Task: estimate the DFT (r2SCAN) result for Ti11SnN11 (titanium tin nitride) [P4/mmm].
Answer: magnetic moment per formula unit 0.00 μB

Q: What does DFT (r2SCAN) give for CeFe4B4 (cerium iron boride) [P4_2/n]?
A: The total magnetic moment is 0.00 μB/formula unit.

Task: estimate the DFT (PBE) result for TaVSe5 (tantalum vanadium selenide) [Pm] (remark: another spin order may be lower).
Answer: net magnetic moment per formula unit 0.70 μB

Task: estimate the DFT (PBE) result for PbFCl-type GdOCl.
Answer: net moment per formula unit 0.00 μB

Q: What does hybrid DFT (HSE06) give for Ca3SiO [R-3m]?
A: The total spin moment is 0.00 μB per formula unit.

Task: estimate the r2SCAN+D4 result for Nb2I6Cl [P-1].
Answer: net magnetic moment per formula unit 0.00 μB

Task: estimate the DFT (r2SCAN) result for RbLiFeO2 (rubidium lithium iron oxide) [C2/m].
Answer: magnetic moment per formula unit 0.00 μB

Q: What does DFT (PBEsol) give for MnIr2Al3 intermetallic [P4/mmm] (remark: other calculations of this phase find no net moment)?
A: The net magnetic moment is 1.58 μB/formula unit.